V₁₅OsB₁₆ [P4̄m2]; r²SCAN; net magnetic moment: 0.00 μB/formula unit
Co₃In₂ [R3̄m]; GGA-PBEsol; total magnetization per formula unit: 3.75 μB
Mn₃AlC [Pm3̄m]; DFT-LDA (remark: other calculations of this phase find no net moment); total magnetic moment: 3.43 μB/formula unit
Na2O2 [I-4m2]; r²SCAN; magnetic moment per formula unit: 0.00 μB